Simulation summary

r2SCAN+U predicts that FeP3O11 (No. 15) has a modulus of elasticity in shear of 19.9 GPa, an elastic modulus of 42.3 GPa, a Poisson's ratio σ of 0.06, a ρ_calc of 2.69 g cm⁻³, a bulk modulus of 12.8 GPa and a universal anisotropy of 2.1. r²SCAN predicts that the Nb-W-Mo compound NbW5Mo4 (No. 123) has a modulus of elasticity in shear of 133 GPa, an elastic modulus of 345 GPa, a Poisson's ratio σ of 0.30, a ρ_calc of 14.5 g cm⁻³, a bulk modulus of 286 GPa and a universal anisotropy of 0.13. r2SCAN+U gives Ba5Sm8Mn4O21 (I4/m) a modulus of elasticity in shear of 56.9 GPa, an elastic modulus of 147 GPa, a Poisson's ratio σ of 0.30, a ρ_calc of 6.98 g cm⁻³, a bulk modulus of 119 GPa and a universal anisotropy of 0.29. GGA-PBEsol predicts that the Ti-Mn-Al compound Ti3Mn5Al (No. 193) has a modulus of elasticity in shear of 78 GPa and an elastic modulus of 207 GPa. r²SCAN predicts that MnCuAl2 (P4/mmm) has a modulus of elasticity in shear of 66 GPa. r²SCAN predicts that CuSeS (No. 31) has a modulus of elasticity in shear of 30.1 GPa, an elastic modulus of 80.0 GPa, a Poisson's ratio σ of 0.33, a ρ_calc of 5.39 g cm⁻³, a bulk modulus of 77.0 GPa and a universal anisotropy of 0.83. r²SCAN gives AgBSe2 (No. 15) a modulus of elasticity in shear of 20.9 GPa, an elastic modulus of 54.6 GPa, a Poisson's ratio σ of 0.31, a ρ_calc of 6.02 g cm⁻³, a bulk modulus of 43.0 GPa and a universal anisotropy of 1.9. r²SCAN gives HfSbS (C2/m) a modulus of elasticity in shear of 22.1 GPa, an elastic modulus of 56.4 GPa, a Poisson's ratio σ of 0.27, a ρ_calc of 7.81 g cm⁻³, a bulk modulus of 32.3 GPa and a universal anisotropy of 5.0. r2SCAN+rVV10 gives the La-Mg-Sn-Bi compound LaMgSnBi (No. 47) a modulus of elasticity in shear of 25.2 GPa, an elastic modulus of 65.5 GPa, a Poisson's ratio σ of 0.30, a ρ_calc of 7.30 g cm⁻³, a bulk modulus of 53.9 GPa and a universal anisotropy of 0.35. r²SCAN predicts that ordered Hf0.5Zr0.5Nb2 (No. 216) has a modulus of elasticity in shear of 26.7 GPa, an elastic modulus of 75.4 GPa, a Poisson's ratio σ of 0.41, a ρ_calc of 8.89 g cm⁻³, a bulk modulus of 146 GPa and a universal anisotropy of 0.00. r2SCAN+rVV10 predicts that C5H10 (No. 14) has a modulus of elasticity in shear of 6.4 GPa, an elastic modulus of 15.8 GPa, a Poisson's ratio σ of 0.23, a ρ_calc of 1.07 g cm⁻³, a bulk modulus of 9.8 GPa and a universal anisotropy of 0.50. r2SCAN+rVV10 predicts that lanthanum yttrium oxide (La3YO) (No. 221) has a modulus of elasticity in shear of 30.0 GPa, an elastic modulus of 76.1 GPa, a Poisson's ratio σ of 0.27, a ρ_calc of 6.29 g cm⁻³, a bulk modulus of 54.8 GPa and a universal anisotropy of 0.36. As measured, Cs2TiF6 (P-3m1) has a density of 4.1 g/cm³. r²SCAN predicts that Cs2TiF6 (caesium hexafluorotitanate) (No. 225) has a modulus of elasticity in shear of 6.4 GPa, an elastic modulus of 17.0 GPa, a Poisson's ratio σ of 0.34, a ρ_calc of 3.85 g cm⁻³, a bulk modulus of 17.4 GPa and a universal anisotropy of 0.00. r2SCAN+D4 gives Sb8Se3 (No. 166) a modulus of elasticity in shear of 23 GPa and an elastic modulus of 56 GPa. r²SCAN predicts that Ta4CoB (P4/mcc) has a modulus of elasticity in shear of 131 GPa, an elastic modulus of 334 GPa, a Poisson's ratio σ of 0.27, a ρ_calc of 15.2 g cm⁻³, a bulk modulus of 247 GPa and a universal anisotropy of 0.12. r2SCAN+rVV10 predicts that ordered Hg0.125Cd0.875Te (No. 216) has a modulus of elasticity in shear of 13.5 GPa, an elastic modulus of 36.7 GPa, a Poisson's ratio σ of 0.36, a ρ_calc of 6.02 g cm⁻³, a bulk modulus of 42.7 GPa and a universal anisotropy of 1.0.